Compound & Space group & Theory & Energy of formation [eV per atom] \\
\hline
SrAgBiCl6 & P-31c & r²SCAN+rVV10 & -1.62 \\
In1 Si1 Sr2 & No. 38 & r²SCAN & -0.54 \\